CsPuVSe4 (P21/m) / r2SCAN+rVV10 / first-neighbor distance r(V–Se): 2.27 Å / first-neighbor distance r(Pu–Se): 2.96 Å / first-neighbor distance r(Cs–Se): 3.51 Å
PbAl2O4 (Ama2) / r²SCAN / first-neighbor distance r(Al–O): 1.75 Å / first-neighbor distance r(Pb–O): 2.29 Å
LaZn3Ge (Cmcm, #63) / r²SCAN / first-neighbor distance r(Zn–Ge): 2.49 Å / shortest Zn–Zn distance: 2.52 Å / first-neighbor distance r(La–Ge): 3.23 Å
SrMg16Al12 (R3m, #160) / r²SCAN / shortest Al–Al distance: 2.65 Å / first-neighbor distance r(Mg–Al): 2.79 Å / shortest Mg–Mg distance: 3.05 Å / first-neighbor distance r(Sr–Mg): 3.13 Å
La2Au4InSi3 (P-4m2, #115) / r²SCAN / first-neighbor distance r(Au–Si): 2.44 Å / first-neighbor distance r(Au–In): 2.72 Å / first-neighbor distance r(La–Si): 3.30 Å
Na4Be(NH2)6 (Fdd2, #43) / r²SCAN / first-neighbor distance r(N–H): 1.02 Å / first-neighbor distance r(Be–N): 1.74 Å / first-neighbor distance r(Na–N): 2.38 Å
Ba2ZnZrTe5 (Cmc2_1, #36) / r2SCAN+rVV10 / first-neighbor distance r(Zn–Te): 2.57 Å / first-neighbor distance r(Zr–Te): 2.86 Å / first-neighbor distance r(Ba–Te): 3.39 Å
SnSb3 (Pmm2) / r2SCAN+rVV10 / shortest Sb–Sb distance: 2.91 Å / first-neighbor distance r(Sn–Sb): 2.95 Å